First-principles data

MoSe3 (molybdenum triselenide) in P6_322; DFT (r2SCAN); lowest optical phonon frequency at Γ (imaginary shown as negative) -99.62 1/cm
Zn2Au3Mg2 in Cmmm; DFT (r2SCAN); N(E_F) with SOC 0.25 per eV per atom
CaLa4Pt4 in I4/m; DFT (r2SCAN) (remark: metallic, and in good metals electrons carry most of the heat); bulk modulus divided by modulus of rigidity 2.40; longitudinal wave speed c_L 3.02 km s⁻¹; transverse elastic wave velocity v_t 1.57 km s⁻¹; mean sound speed 1.75 km s⁻¹; Debye characteristic temperature 169 K; κ_ph,min 0.36 W/m·K
β-GaSe in P63/mmc, self-trapped electron; r2SCAN+rVV10 (remark: no self-trapped carrier was found); polaron binding energy 0.00 eV